Calculated properties

MnCuAuZn [F4̄3m, #216] | r²SCAN | avg. Bader charge (Mn) 0.86 e | avg. Bader charge (Cu) -0.14 e | avg. Bader charge (Au) -1.08 e | avg. Bader charge (Zn) 0.36 e